Simulation summary

Within r²SCAN, the O 1s photoelectron line of layered perovskite strontium pyroniobate (Cmc21, orthorhombic) (reference: IrO2, in space group 136) is found to have an E_B measured from E_VBM of 527.78 eV, a BE shift of -2.22 eV, a core-level shift in the initial-state approximation of -3.56 eV and a core-level shift due to final-state effects of 1.34 eV.
monoclinic Cu2CoO4 (C2/m, monoclinic) was studied in r²SCAN, where its bulk modulus B_0 equals 178 GPa.